Simulation summary

formula  space group  case  method  result
InTl4I5  -  (010)-cut slab, ~10 Å thick, outermost In replaced by Au  PBEsol  EA 3.9 eV
Sr6SeTe5(0 1 0) surface  #12  slab thickness = 6.9 Å  HSE06  surface EA 2.6 eV
Zn2Ge3O8  -  (100)-cut slab, ~10 Å thick, indexed on the ordered crystal's axes, outermost Zn replaced by Cd  r2SCAN  EA 2.6 eV
α-Sr2CuB2O6(0 0 1) surface  -  terminated by a half layer of Cu, with O beneath, from the bulk band edges  r2SCAN  surface EA 3.5 eV
Ba6Mg7F26  Immm  (001) surface, ending in Mg over 4 F and 3 Ba, from the bulk band edges  HSE06  surface EA 0.0 eV
Hg2MgTe3(3 3 -1) surface  #9  Hg2MgTe3-terminated, with Hg2MgTe3 beneath, from the bulk band edges  HSE06  surface EA 4.6 eV
Mg2SiO4 (magnesium orthosilicate)  #164  (10-10) slab, SiO-terminated, with 2 O beneath, from the bulk band edges  r2SCAN  surface EA 2.7 eV
RhNiBa2O6(1 1 0) surface  #225  terminated by 2 O, with Ba2NiRhO2 beneath, from the bulk band edges  HSE06  surface EA 5.3 eV
BiCuO3  -  (001)-cut slab, ~13 Å thick, indexed on the ordered crystal's axes, outermost Bi replaced by P  r2SCAN  EA 6.6 eV
MoLa3O7(1 1 0) surface  #63  terminated by a half layer of O, with 2 O and La beneath, from the bulk band edges  HSE06  surface EA 3.2 eV
BaBi2F8  C2/m  (001) surface, ending in F over 2 F, from the bulk band edges  HSE06  surface EA 2.0 eV
Y15LaO24(0 0 1) surface  #5  YO3-terminated, with LaY beneath, from the bulk band edges  HSE06  surface EA 0.0 eV
BiInF6  R-3  (11-20) surface, 11.7 Å film  r2SCAN  surface EA 4.1 eV
SrNi2As2O8(01-15) surface  #148  O-terminated, with 2 O beneath, from the bulk band edges  HSE06  surface EA 3.8 eV
Cs3As5O9(11-20) surface  #157  terminated by 2 Cs, with 2 O beneath, from the bulk band edges  HSE06  surface EA 0.4 eV
orthorhombic ZWP(0 1 0) surface  -  terminated by 2 O, with 2 O (out of WO2), W (out of WO2) and 2 P beneath, from the bulk band edges  r2SCAN  surface EA 6.1 eV